First-principles data

Formula & Space group & Case & Functional & Sommerfeld constant [mJ/(mol K²)] \\
\hline
LaNi$_{4}$Ag intermetallic & #216 & - & PBEsol+DMFT & 41.850 \\
Co$_{2}$PdPtNi$_{8}$ intermetallic & #12 & - & PBEsol+DMFT & 266.2 \\
Ta$_{2}$V$_{2}$GeSi & #99 & - & PBEsol+DMFT & 7.848 \\
CrFe$_{2}$Rh intermetallic & #139 & - & PBEsol+DMFT & 25.780 \\
ZrNi2Si2 & I4/mmm & -2.25% biaxial strain in the (110) plane & PBEsol+DMFT & 6.080 \\
Pd$_{5}$SiAs & #123 & - & PBEsol+DMFT & 6.839 \\
CoAuSn$_{2}$ intermetallic & #164 & - & PBEsol+DMFT & 6.496 \\
Ga2V2O7 & C2/m & (010) surface, 4.3 Å film & PBEsol+DMFT & 69.50 \\
Au$_{2}$Ti intermetallic & #63 & - & PBEsol+DMFT & 13.821 \\
PdGeSe$_{4}$ & #10 & - & PBEsol+DMFT & 3.750 \\
MnGe2 & I4/mmm & - & PBEsol+DMFT & 42.39 \\
Zr$_{4}$PdAu intermetallic & #123 & - & PBEsol+DMFT & 7.518 \\
RuRh$_{3}$ intermetallic & #194 & (0001) face, 4.3 Å thick & PBEsol+DMFT & 30.256 \\
Y$_{3}$IrNi$_{2}$Al$_{3}$ intermetallic & #189 & - & PBEsol+DMFT & 15.228 \\
NbOs$_{3}$ intermetallic & #221 & - & PBEsol+DMFT & 9.980 \\
Pd$_{3}$Ag$_{2}$Cu$_{2}$ intermetallic & #12 & - & PBEsol+DMFT & 3.773 \\